## Hf3 N4 Sc1 (space group #221)
HISS results
cell volume (Z = 1): 90.97 Å³
volume per atom: 11.37 Å³